We ran PBE+D3(BJ) on InGaS2 (space group P3m1) and found that its volume of the unit cell is 381.8 Å³ and its number of formula units Z is 4.